We ran the study of doping limits (r2SCAN, against HSE06's band edges) on TiZnCs2Te4 (Fddd, No. 70) and found that its n-type doping limit below the conduction band minimum is 0.14 eV.
When KBiO3 (P-31c) is calculated with the study of doping limits (r2SCAN, against HSE06's band edges), the n-type doping limit below the conduction band minimum is -1.41 eV and the p-type doping limit relative to the valence band maximum is 2.10 eV.
When half-Heusler hafnium nickel tin is calculated with the study of doping limits (r2SCAN+rVV10, against HSE06's band edges), the n-type doping limit below the conduction band minimum is -1.00 eV and the p-type doping limit relative to the valence band maximum is -0.64 eV.
When ordered Rb0.875Li0.125Si (Pa-3, No. 205) is calculated with the study of doping limits (r2SCAN, against HSE06's band edges), the n-type doping limit below the conduction band minimum is 0.02 eV.